First-principles data

Ag₇Au₂In₂Sn (Imm2, no. 44), 119Sn Mössbauer spectrum / r2SCAN / Sn IS vs. CaSnO₃ or SnO₂: 1.90 mm/s / electric quadrupole splitting at the tin nucleus: 0.26 mm/s / electric field gradient (EFG) V_zz at tin nuclei: -3.03 ×10²¹ V/m² / η of the EFG at Sn: 0.54
Li₂VBr₄ (Cmmm, no. 65) / r2SCAN+U / formation enthalpy: -1.5 eV per atom
Sr2Ag3InAl4 (P-4m2) / r2SCAN / Drude plasma energy ħΩ_p: 5.01 eV / rms Fermi velocity ⟨v_F²⟩^(1/2): 7.10 ×10⁵ m/s / ρ_0λ product: 14.3 ×10⁻¹⁶ Ω m² / minimum plasma frequency: 3.96 eV / largest principal plasma frequency: 5.46 eV / ρλ along the most favorable axis: 11.9 ×10⁻¹⁶ Ω m²
SrAg₂S₂ (I4/mmm, no. 139) / MN15-L / reciprocal of the direction-averaged inverse hole effective mass: 0.685 m0
V₅B₂P (I4/mcm, no. 140) / r2SCAN / bulk modulus K: 255 GPa
Mg₈Pt (I4/mmm, no. 139) / r2SCAN / Pt 5d contribution to N(E_F) in states per eV per Pt atom: 0.14
Co₃U₂O₈ (Pnnm, no. 58) / HSE06 / max. abs. magnetic moment per Co atom (within atomic spheres): 2.58 μB / max. abs. magnetic moment per U atom (within atomic spheres): 0.87 μB
BaYPt (P4/nmm, no. 129) / r2SCAN / total magnetic moment per atom: 0.0 μB/atom
Al2Ga2SbAs3 (Pmm2) / HSE06 / wavenumber of the lowest-lying optical phonon at the Brillouin zone centre (negative if imaginary): 60.24 cm⁻¹
SrCaAg2P2 (P-3m1) / PBEsol (remark: doubtful: the gap is so narrow that the bands may be crossed or inverted) / calculated bandgap energy: 0.1 eV
L12 MnNi₃, +1.6% (001) biaxial strain, out-of-plane dimension fixed / LDA / total magnetic moment per atom: 1.1 μB/atom [lab value: unstrained MnNi3 (Pm-3m): saturation moment per atom 1.015 μB (ordered, annealed 3 weeks at 470 C, extrapolated to infinite field and 0 K, specific magnetization)]
Sr₂Cd₄AlInSi₂ (C2, no. 5), at 1 GPa / PET-OMAD-S (machine-learned potential) / wavenumber of the lowest-lying optical phonon at the Brillouin zone centre (negative if imaginary): 50.80 cm⁻¹
P-3m1 HfS2(0001) on F-43m SiC(111)B / r2SCAN+rVV10 with HSE06 band edges / valence band step from SiC to HfS₂: -0.64 eV / conduction band step from SiC to HfS₂: -1.02 eV
titanium aluminum carbide 312 (0001)/scandium monosulfide (100) / r2SCAN+rVV10 / work of separation (WoS): 2.52 J/m^2 / shortest distance across the interface: 2.55 Å / contact potential difference (CPD): 2.07 eV
SrCaYBiO₆ (P-1, no. 2), (1-10) slab / r2SCAN / surface energy σ: 1.2 J/m^2
Ta₂NiRh (P4mm, no. 99) / r2SCAN / small-sphere absorption in water over the 400–700 nm range: 10 μm²/μm³ / small-sphere absorption in water over the 700–1350 nm range: 4.2 μm²/μm³